When TeSe2 in R-3m is calculated with r²SCAN+rVV10, the dω_max/dP is 3.4 cm-1/GPa, the Grüneisen parameter of the highest-frequency mode is 0.40, the lowest Grüneisen parameter among modes from 50 cm-1 upward is 0.2 and the B0 is 26 GPa.
We ran DFT (r2SCAN) on NiCuAu2 in Cmmm and found that its net magnetic moment μ is 0.00 μB/atom.
We ran r²SCAN+rVV10, from the optical spectrum on Mn3Pd7 in C2/m and found that its conduction-electron plasma energy is 3.36 eV.
We ran r²SCAN+rVV10 on cubic CdSe(100) covered by TiIr3(100) (remark: this method failed a lab check: work of separation) and found that its work of separation per unit area is 2.55 J m⁻².
When K3Eu(PO4)2 in P21/m is calculated with DFT (r2SCAN), the hole mass along the a-axis is 7.5 m₀, the hole effective mass along the b axis is 10 m₀ and the hole effective mass perpendicular to the ab plane is 19 m₀.
We ran DFT (r2SCAN) on LiScW2O8 in C2/c and found that its spin-orbit-corrected cohesive energy E_coh is 6.33 eV/atom.
We ran r²SCAN+U shifted to the HSE06 gap on Ga4V2O9 in P-3c1 and found that its static index of refraction (electronic only) is 2.00, its electronic part of the relative permittivity (εel) is 4.02, its refractive index at a wavelength of 589 nm is 2.04, its long-wavelength birefringence is 0.050, its refractive-index anisotropy at 589 nm is 0.059 and its direct absorption onset at α = 1 μm⁻¹ is 2.86 eV.
We ran r²SCAN, with independent particles on Pd5GaBr2 in I4/mmm and found that its extinction coefficient κ of the film at a wavelength of 193 nm is 1.17 and its refractive index n of the film at 193 nm is 1.76.
We ran DFT (PBEsol) on Zr5Ru in Cmmm and found that its average volume per atom is 20.4 Å3/atom.
We ran r²SCAN with HSE06 band edges on N(O) in Lu2Ti4O11 in C2/c (Wyckoff position 4e at (0, 0.68, 0.25)) (remark: further charges may be stable) and found that its spectral width of the emission at T = 300 K (e⁻ capture, initial q = 0) is 0.69 eV.
When Nb2Ge in Cmce is calculated with isotropic Eliashberg theory in r²SCAN, the superconducting transition temperature from isotropic Eliashberg theory is 5.7 K. As measured, Nb2Ge (phase not stated) has a superconducting temperature of 1.9 K.
When Ag4Au3Sn in Immm is calculated with DFT (r2SCAN), the unscreened Drude plasma frequency ħω_p is 7.31 eV, the minimum unscreened plasma energy over polarizations is 6.50 eV, the plasmonic quality factor −ε1/ε2 at 633 nm is 2.1, the absorptance averaged over the solar spectrum in the opaque limit is 21 %, the T_lum (film thickness 10 nm) is 38 % and the hyperbolic bandwidth is 0.00 eV.
We ran a hydrogen-like model (on r²SCAN+rVV10's band mass) on interstitial Al in In4SbAs3 in P-43m (remark: a hydrogen-like estimate) and found that its donor ionization energy is 0.00 eV and its depth ΔE of the deepest defect level from the closer of Ec and Ev is 0.03 eV.
When CoTeS2 in R-3m is calculated with DFT (r2SCAN), the calculated fundamental gap including spin–orbit effects is 0.00 eV.
We ran DFT (r2SCAN) on Rb3P6N11 in P4_132 and found that its r2SCAN gap without SOC is 4.50 eV.
When Sr2Al3Ge in R-3m is calculated with MACE-MPA-0 (machine-learned potential), the average volume per atom is 23.4 Å3/atom.